Fddd TiSi2(111) deposited on P4/nmm TmOI(001) was studied in r2SCAN+rVV10 (remark: this method failed a lab check: work of separation), where its work of separation (WoS) equals 0.284 J m⁻².
Fm-3m Pd(110) on Pmn21 Ag3AsS4(010) was studied in r2SCAN+rVV10 (remark: this method failed a lab check: work of separation), where its work of separation (WoS) equals 2.34 J m⁻².
Within r2SCAN+rVV10, I-42m Cu2HgGeS4(001) deposited on I-42m Cu2ZnGeSe4(001) is found to have a work of separation (WoS) of 1.03 J m⁻², a smallest cross-interface atomic separation of 2.27 angstrom and an interface dipole of -0.05 eV.
Within r2SCAN+rVV10, Pm-3m RuAl(110) on P63/mmc Er(0001), fit 2 is found to have a work of separation (WoS) of 3.96 J m⁻², a smallest cross-interface atomic separation of 2.69 angstrom and a Φ(RuAl) − Φ(Er) of 1.46 eV.
P63mc BeO(10-10) deposited on R-3m RbHoS2(10-14) was studied in r2SCAN+rVV10, where its work of separation (WoS) equals 1.07 J m⁻², its smallest cross-interface atomic separation equals 2.27 angstrom and its interface dipole equals 0.948 eV.
Within r2SCAN+rVV10, P63/mmc Zr(10-10) deposited on P21 HfZrO4(001) [ferroelectric hafnia (100)] (remark: this method failed a lab check: work of separation) is found to have a work of separation (WoS) of 2.64 J m⁻².
Within r2SCAN+rVV10, P63/mmc Tc(10-10) deposited on R-3m KDyS2(10-14) (remark: this method failed a lab check: work of separation) is found to have a work of separation (WoS) of 1.88 J m⁻².
Within r2SCAN+rVV10, Fm-3m Ag(111) deposited on P63/mmc K3Bi(0001) (remark: this method failed a lab check: work of separation) is found to have a work of separation (WoS) of 0.62 J m⁻².
P4/mmm TiAlN2(110) [rock salt (100)] on Fm-3m TiN(100), fit 2 was studied in r2SCAN+rVV10, where its work of separation (WoS) equals 3.65 J m⁻², its smallest cross-interface atomic separation equals 1.97 angstrom and its Φ(TiAlN2) − Φ(TiN) equals -0.310 eV.
I-42m Cu2CdSnS4(001) deposited on Pnma BaI2(100) was studied in r2SCAN+rVV10, where its work of separation (WoS) equals 0.28 J m⁻², its smallest cross-interface atomic separation equals 2.87 angstrom and its interface dipole equals 0.33 eV.
Within r2SCAN+rVV10, Pm-3m YAg(110) on Pnma LaYO3(001) (remark: this method failed a lab check: work of separation) is found to have a work of separation (WoS) of 2.05 J m⁻².
Within r2SCAN+rVV10, I4/mmm VNi3(112) deposited on Fm-3m NiSi2(111) is found to have a work of separation (WoS) of 3.82 J m⁻², a smallest cross-interface atomic separation of 2.13 angstrom and a Φ(VNi3) − Φ(NiSi2) of 0.445 eV.
Fm-3m ThN(100) deposited on Fm-3m BaS(100) was studied in r2SCAN+rVV10 (remark: this method failed a lab check: work of separation), where its work of separation (WoS) equals 0.739 J m⁻².
Within r2SCAN+rVV10, Pm-3m AuZn(110) deposited on Fm-3m Rh2P(110) is found to have a work of separation (WoS) of 2.71 J m⁻², a smallest cross-interface atomic separation of 2.49 angstrom and a Φ(AuZn) − Φ(Rh2P) of 0.02 eV.
Within r2SCAN+rVV10, Fm-3m Rh(111) deposited on Fm-3m Th(111) is found to have a work of separation (WoS) of 4.98 J m⁻², a smallest cross-interface atomic separation of 2.47 angstrom and a Φ(Rh) − Φ(Th) of 1.61 eV.
Fm-3m CsH(111) deposited on Pnma InSbS3(001) was studied in r2SCAN+rVV10, where its work of separation (WoS) equals 0.19 J m⁻², its smallest cross-interface atomic separation equals 3.70 angstrom and its interface dipole equals -2.02 eV.
Within r2SCAN+rVV10, I-42d ZnGeP2(100) deposited on Cmcm Ta3N5(110) is found to have a work of separation (WoS) of 1.06 J m⁻², a smallest cross-interface atomic separation of 1.85 angstrom and an interface dipole of 0.209 eV.
P63/mmc Ru(10-10) deposited on Fm-3m NdS(100) was studied in r2SCAN+rVV10, where its work of separation (WoS) equals 2.91 J m⁻², its smallest cross-interface atomic separation equals 2.32 angstrom and its Φ(Ru) − Φ(NdS) equals 2.38 eV.
Cmcm CrB(021) on Pnma NiGe(001) was studied in r2SCAN+rVV10, where its work of separation (WoS) equals 3.67 J m⁻², its smallest cross-interface atomic separation equals 1.98 angstrom and its Φ(CrB) − Φ(NiGe) equals 0.88 eV.
Pnma SrZnO2(101) deposited on F-43m InSb(100) was studied in r2SCAN+rVV10, where its work of separation (WoS) equals 0.937 J m⁻², its smallest cross-interface atomic separation equals 2.17 angstrom and its interface dipole equals -1.54 eV.
Pnma TiSi(210) deposited on Fddd TiSi2(111) was studied in r2SCAN+rVV10, where its work of separation (WoS) equals 2.63 J m⁻², its smallest cross-interface atomic separation equals 2.38 angstrom and its Φ(TiSi) − Φ(TiSi2) equals -0.136 eV.
Cmcm Sr3Sn2O7(100) deposited on C2/m Ga2O3(100) was studied in r2SCAN+rVV10, where its work of separation (WoS) equals 0.862 J m⁻², its smallest cross-interface atomic separation equals 1.96 angstrom and its interface dipole equals -1.95 eV.
Fm-3m Ir2P(111) on Fm-3m Cu(111) was studied in r2SCAN+rVV10, where its work of separation (WoS) equals 3.18 J m⁻², its smallest cross-interface atomic separation equals 2.44 angstrom and its Φ(Ir2P) − Φ(Cu) equals 0.0690 eV.
Within r2SCAN+rVV10, P6/mmm YB2(10-10) deposited on P-3m1 AgScSe2(10-10) (remark: this method failed a lab check: work of separation) is found to have a work of separation (WoS) of 1.79 J m⁻².
Within r2SCAN+rVV10, Cmcm LaRh(010) deposited on Fm-3m CaF2(111) (remark: this method failed a lab check: work of separation) is found to have a work of separation (WoS) of 0.458 J m⁻².
Within r2SCAN+rVV10, P-31m Ta2N(0001) deposited on P6/mmm HfB2(0001) is found to have a work of separation (WoS) of 8.98 J m⁻², a smallest cross-interface atomic separation of 2.41 angstrom and a Φ(Ta2N) − Φ(HfB2) of -1.36 eV.
Fm-3m Al(111) deposited on Pnma Fe3C(010) was studied in r2SCAN+rVV10, where its work of separation (WoS) equals 3.39 J m⁻², its smallest cross-interface atomic separation equals 2.43 angstrom and its Φ(Al) − Φ(Fe3C) equals -0.184 eV.
Within r2SCAN+rVV10, a NiAl(110) coating on NbC(001) is found to have an interfacial cleavage energy of 2.18 J m⁻², a metal–substrate work of adhesion W_a (not exceeding 2σ_metal) of 2.18 J m⁻², a θ_c of 85 ° and a vertical distance across the interface of 1.94 angstrom.
Within r2SCAN+rVV10, Immm Rb2PtS2(011) deposited on R-3m MgCN2(01-12) is found to have a work of separation (WoS) of 0.344 J m⁻², a smallest cross-interface atomic separation of 2.99 angstrom and an interface dipole of -0.803 eV.
Within r2SCAN+rVV10, Cc Cu2SnS3(010) deposited on Pm-3m KHgF3(110) is found to have a work of separation (WoS) of 1.03 J m⁻², a smallest cross-interface atomic separation of 1.98 angstrom and an interface dipole of -0.10 eV.
a Fe(110) coating on Sr-terminated SrMoO3(001) was studied in r2SCAN+rVV10, where its interfacial cleavage energy equals 1.35 J m⁻², its metal–substrate work of adhesion W_a (not exceeding 2σ_metal) equals 1.35 J m⁻², its θ_c equals 122 ° and its vertical distance across the interface equals 2.30 angstrom.
F-43m BeTe(110) on Pnma Sb2Se3(100), fit 2 was studied in r2SCAN+rVV10, where its work of separation (WoS) equals 0.168 J m⁻², its smallest cross-interface atomic separation equals 2.42 angstrom and its interface dipole equals 0.251 eV.